Simulation summary

We ran PBEsol+DMFT on orthorhombic Pd4NiRu (Amm2, #38) and found that its largest paramagnetic-state d-shell local moment at long times is 0.736 Bohr magnetons and its largest instantaneous d-electron local moment is 1.759 Bohr magnetons. When trigonal Sn2InCo9 (P-3m1, #164) is calculated with PBEsol+DMFT, the largest paramagnetic-state d-shell local moment at long times is 1.771 Bohr magnetons and the largest instantaneous d-electron local moment is 1.927 Bohr magnetons. When tetragonal BiMn2 (P4/nmm, #129) is calculated with PBEsol+DMFT (remark: not the ground state), the largest paramagnetic-state d-shell local moment at long times is 3.736 Bohr magnetons and the largest instantaneous d-electron local moment is 3.833 Bohr magnetons. We ran PBEsol+DMFT on cubic NiPtBa2S6 (Fm-3m, #225) and found that its largest paramagnetic-state d-shell local moment at long times is 0.117 Bohr magnetons, its largest instantaneous d-electron local moment is 1.059 Bohr magnetons and its mass enhancement m*/m is 1.043. When rhombohedral NiNaAsO4 (R-3, #148) is calculated with PBEsol+DMFT, the largest paramagnetic-state d-shell local moment at long times is 1.873 Bohr magnetons and the largest instantaneous d-electron local moment is 1.907 Bohr magnetons. We ran PBEsol+DMFT on the (001) surface of ScFe4P2 (P42/mnm) (3.5 Å film) and found that its largest paramagnetic-state d-shell local moment at long times is 1.809 Bohr magnetons, its largest instantaneous d-electron local moment is 2.357 Bohr magnetons and its mass enhancement m*/m is 3.788. When hexagonal NiCaSi2 (P63/mmc, #194) (uniaxially strained by -1% along [0001]) is calculated with PBEsol+DMFT, the largest paramagnetic-state d-shell local moment at long times is 0.029 Bohr magnetons, the largest instantaneous d-electron local moment is 0.935 Bohr magnetons and the mass enhancement m*/m is 1.041. We ran PBEsol+DMFT on monoclinic C8H5NiS5 (P21, #4) (6 GPa) and found that its largest paramagnetic-state d-shell local moment at long times is 0.114 Bohr magnetons, its largest instantaneous d-electron local moment is 0.948 Bohr magnetons and its mass enhancement m*/m is 1.069.